Computed values

Crystal & Space group & Functional & Result \\
\hline
CrFe$_{2}$Ir$_{9}$ & No. 164 & DFT (r2SCAN) & unit cell volume (Z = 1) 165.7 Å³ \\
Ag$_{2}$Br$_{3}$ & No. 12 & r2SCAN+rVV10 & unit cell volume (20 atoms) 519.4 Å³; volume per atom 25.97 Å³ \\